| Crystal | Symmetry | Theory | Result |
|---|---|---|---|
| Rb₂Ta₃Br₉ | No. 12 | HSE06 | calculated min. direct gap 1.86 eV; bandgap calculated with spin–orbit coupling (SOC) 1.75 eV |
| C₁₂H₁₇ClN₃O₆ | No. 43 | HSE06 | calculated min. direct gap 2.14 eV |